1. Mg2HgZnSe4 [I-42m], electrons: r2SCAN with spin–orbit coupling (S²σ/τ)_max at T = 300 K 1.6 ×10¹⁰ W/(m K² s), (S²σ/τ)_max at T = 600 K 4.3 ×10¹⁰ W/(m K² s), (S²σ/τ)_max at T = 900 K 7.7 ×10¹⁰ W/(m K² s)
2. BaBiBS4 [C2/m, #12], electron carriers: HSE06 with spin–orbit coupling (S²σ/τ)_max at T = 300 K 24 ×10¹⁰ W/(m K² s), (S²σ/τ)_max at T = 600 K 47 ×10¹⁰ W/(m K² s), (S²σ/τ)_max at T = 900 K 61 ×10¹⁰ W/(m K² s)
3. Hg2ZnTe3 [Cc, #9], electron carriers: HSE06 with spin–orbit coupling (S²σ/τ)_max at T = 300 K 0.71 ×10¹⁰ W/(m K² s), (S²σ/τ)_max at T = 600 K 2.0 ×10¹⁰ W/(m K² s), (S²σ/τ)_max at T = 900 K 3.8 ×10¹⁰ W/(m K² s)
4. GaAl3O6 [P-1, #2], electron carriers: HSE06 with spin–orbit coupling (S²σ/τ)_max at T = 300 K 2.5 ×10¹⁰ W/(m K² s), (S²σ/τ)_max at T = 600 K 7.0 ×10¹⁰ W/(m K² s), (S²σ/τ)_max at T = 900 K 13 ×10¹⁰ W/(m K² s)
5. Na2HgPb [F-43m, #216], holes in the valence band: HSE06 with spin–orbit coupling (S²σ/τ)_max at T = 300 K 1.1 ×10¹⁰ W/(m K² s), (S²σ/τ)_max at T = 600 K 3.8 ×10¹⁰ W/(m K² s), (S²σ/τ)_max at T = 900 K 5.6 ×10¹⁰ W/(m K² s)
6. AlTe [P63/mmc], holes: r2SCAN with spin–orbit coupling (remark: The undoped crystal's own electrons and holes change the coefficient by 10 μV/K or more up to 10¹⁸ per cm³ at 900 K, and the second set's often at heavier doping and lower temperature too. Those values hang on the gap, and on giving electrons and holes the same relaxation time. r2SCAN usually makes a gap too narrow. HSE06 gives these bands a gap of 1.38 eV) (S²σ/τ)_max at T = 600 K 11 ×10¹⁰ W/(m K² s)
7. AgTaTeO6 [P-31c, #163], holes in the valence band: r2SCAN with spin–orbit coupling (remark: The undoped crystal's own electrons and holes change the coefficient by 10 μV/K or more up to 10¹⁹ per cm³ at 900 K, and the second set's often at heavier doping and lower temperature too. Those values, of which some even have their sign reversed, hang on the gap, and on giving electrons and holes the same relaxation time. r2SCAN usually makes a gap too narrow. HSE06 gives these bands a gap of 2.26 eV) (S²σ/τ)_max at T = 300 K 17 ×10¹⁰ W/(m K² s), (S²σ/τ)_max at T = 600 K 24 ×10¹⁰ W/(m K² s)
8. Ca4BiSbS [I4mm, #107], holes in the valence band: r2SCAN with spin–orbit coupling (remark: The undoped crystal's own electrons and holes change the coefficient by 10 μV/K or more up to 10¹⁸ per cm³ at 900 K, and the second set's often at heavier doping and lower temperature too. Those values hang on the gap, and on giving electrons and holes the same relaxation time. r2SCAN usually makes a gap too narrow) (PF/τ)_max (300 K, abs(S) ≥ 100 μV/K) 2.6 ×10¹⁰ W/(m K² s)